First-principles data

| compound | symmetry | method | result |
|---|---|---|---|
| Br6 Cs1 Pu1 Sc1 | P312, No. 149 | r²SCAN+U | unit cell volume (Z = 1) 378.2 Å³ |
| Be1 Cu2 S4 Si1 | I-4, No. 82 | DFT-r2SCAN | volume of the unit cell (Z = 2) 265.0 Å³; volume per atom 16.56 Å³ |
| Cu7 Ir1 Pd12 Pt12 | P4/mmm, No. 123 | DFT-r2SCAN | volume of the unit cell 459.2 Å³; number of atoms in the cell 32 |
| Hf1 O8 Si3 | C2/m, No. 12 | PET-OMAD-S (machine-learned potential) | unit cell volume (24 atoms) 213.5 Å³; volume per atom 8.898 Å³ |
| Pd8 Ti1 | I4/mmm, No. 139 | MACE-MPA-0 (machine-learned potential) | unit cell volume 275.7 Å³; number of atoms in the cell 18; volume per atom 15.32 Å³ |
| C2 Pb1 Zr4 | Cmcm, No. 63 | DFT-r2SCAN | unit cell volume (Z = 4) 493.6 Å³ |
| Fe1 Ga3 Pd12 | P4/mmm, No. 123 | DFT-r2SCAN | unit cell volume (Z = 1) 233.4 Å³ |
| MgIn15Sn4 | P4/mmm | DFT-r2SCAN | unit cell volume 524.0 Å³; number of formula units Z 1 |